According to DFT (r2SCAN), Cs<sub>2</sub>I<sub>6</sub>LiV (space group #164) has a volume of the unit cell (Z = 1) of 401.9 Å³.